{"formula": "diamond cubic Si", "sg": "Fd-3m, #227", "case": "interstitial N next to Te at a substitutional site", "xc": "HSE06 hybrid DFT", "net spin moment at charge +1 [μB]": 0}
{"formula": "monoclinic vanadium indium fluoride VInF3(010)", "sg": "C2/m, #12", "case": "thickness t = 8.0 Å", "xc": "vdW-DF", "maximum site-projected spin moment [μB]": 2.324}
{"formula": "VGe2", "sg": "Fddd", "xc": "r2SCAN meta-GGA", "bulk modulus B_0 [GPa]": 129}
{"formula": "cubic zinc beryllium telluride ZnBe3Te4", "sg": "P-43m, #215", "xc": "r2SCAN meta-GGA", "band-gap shift per unit pressure [meV/GPa]": -23.4, "computed ∂E_g/∂(ln V) [eV]": 1.32, "computed rate of change of the minimum vertical gap with the natural logarithm of volume [eV]": 1.32, "bulk modulus under hydrostatic loading [GPa]": 56.7}